r2SCAN predicts that Na3WO4Cl (#4) has a unit cell volume (18 atoms) of 307.1 Å³.
r2SCAN gives La3MgZn (#63) a conventional cell volume (Z = 4) of 614.6 Å³ and a volume per atom of 30.73 Å³.
PBEsol predicts that EuSrAsI (#160) has a unit-cell volume (hexagonal axes) of 390.8 Å³, a number of atoms in the cell of 12 and a volume per atom of 32.56 Å³.
PET-MAD-S 1.6 (machine-learned potential) predicts that Sc6As2SeS (#6) has a volume of the unit cell of 210.8 Å³ and a number of atoms in the cell of 10.
PBEsol predicts that VMnFeMg (#215) (remark: doubtful) has a unit cell volume of 203.6 Å³ and a number of atoms in the cell of 16.
MACE-MPA-0 (machine-learned potential) predicts that CaF2 (#225) has a unit cell volume of 169.4 Å³, a number of formula units Z of 4 and a volume per atom of 14.11 Å³.
r²SCAN+rVV10 predicts that K2PdF5 (#63) has a cell volume of 553.6 Å³ and a number of formula units Z of 4.
PBE gives CsTa3Se6 (#162) a volume of the conventional unit cell (Z = 1) of 300.1 Å³.